DFT results

formula, symmetry, theory, result
BiLaTe3, "C2/m, No. 12", derived from perturbation theory for the dielectric response (r2SCAN), maximum refractive index n over all polarization directions 3.76; average Born effective charge of Bi 4.54 e
Ba2S3SeZr, "Immm, No. 71", derived from perturbation theory for the dielectric response (r2SCAN), maximum refractive index n over all polarization directions 2.66; largest principal value of Z*(Zr) 8.23 e
Cs2F6Hf, "P-3m1, No. 164", derived from perturbation theory for the dielectric response (r2SCAN), maximum refractive index n over all polarization directions 1.52; largest principal value of Z*(Hf) 4.55 e
Ge2InLiSe4, "C2/m, No. 12", derived from perturbation theory for the dielectric response (r2SCAN), maximum refractive index n over all polarization directions 3.91; average Born effective charge of In 5.00 e
MoO3, "P2_1, No. 4", derived from perturbation theory for the dielectric response (r2SCAN), maximum refractive index n over all polarization directions 2.48; largest principal value of Z*(Mo) 9.15 e
CaPdTe, F-43m, derived from perturbation theory for the dielectric response (r2SCAN), maximum refractive index n over all polarization directions 3.32; average Born effective charge of Pd -0.29 e
K2PdSe2, Immm, derived from perturbation theory for the dielectric response (r2SCAN), maximum refractive index n over all polarization directions 2.97; average Born effective charge of Pd 0.68 e
BiSeCl, Pnma, derived from perturbation theory for the dielectric response (r2SCAN), maximum refractive index n over all polarization directions 3.30; average Born effective charge of Bi 4.89 e